r²SCAN+rVV10 with HSE06 band edges predicts that a ZnSnP2(110) [I-42d]/GaAs(110) [F-43m] heterostructure (remark: not checked against measurements) has a valence-band edge of ZnSnP2 above that of GaAs of -0.38 eV and a conduction-band edge of ZnSnP2 above that of GaAs of 0.03 eV. Experimentally, the interface of GaAs with ZnSnP2 has a valence band offset of 0.13 eV (GaAs's edge is the higher, staggered gaps) and a conduction band offset of 0.03 eV (GaAs's edge is the higher, staggered gaps). r²SCAN+rVV10 with HSE06 band edges gives C2/m Sb2AsS2(20-1) on P4/nmm AgLaOS(001) a valence-band edge of Sb2AsS2 above that of AgLaOS of 0.33 eV and a conduction-band edge of Sb2AsS2 above that of AgLaOS of -1.45 eV. r²SCAN+rVV10 with HSE06 band edges gives a BN(0001) [P63/mmc]/PbCl2(001) [Pnma] heterostructure a valence-band edge of BN above that of PbCl2 of 0.19 eV. r²SCAN+rVV10 with HSE06 band edges predicts that a ZnS(110) [F-43m]/Te(10-10) [P3121] heterostructure has a valence-band edge of ZnS above that of Te of -1.62 eV and a conduction-band edge of ZnS above that of Te of 1.37 eV.